Compound	Space group	System	Functional	Remark	Result
Ga₂MgN₄Si	Pmm2, No. 25	-	DFT (PBEsol)	-	computed minimum direct band gap 1.542 eV
Al₂Cu₃Ni	Cmmm, No. 65	-	r2SCAN meta-GGA	-	imaginary dielectric function ε2 (interband only) at 3 eV 11; imaginary dielectric function ε2 (interband only) at 5 eV 8.6
hexagonal lanthanum sesquioxide	-	Al_La–N_O pair	HSE06 hybrid DFT	shallow levels aren't counted	minimum stable charge -1 e
NaCeCl4	P-1	-	r2SCAN+U	-	valence band edge splitting ΔEv between spin channels 1.82 eV; energy separation between the spin-up and spin-down conduction band minima 0.86 eV